ordered Ba₀.₅Ca₀.₅S (space group #166) / r2SCAN+rVV10 / F_vib(50 K) 30 meV per atom / F_vib(100 K) 26 meV per atom / F_vib(200 K) 8 meV per atom / F_vib(298 K) -22 meV per atom / F_vib(600 K) -156 meV per atom / F_vib(1000 K) -394 meV per atom